DFT results

| crystal | space group | method | E$_{form}$ [eV per atom] |
|---|---|---|---|
| ZnFe$_2$(SeO$_4$)$_4$ | P$\bar{1}$, triclinic | r2SCAN+U | -1.02 |
| Ti$_3$Mn$_4$GaH | P4/mmm, tetragonal | r2SCAN | -0.24 |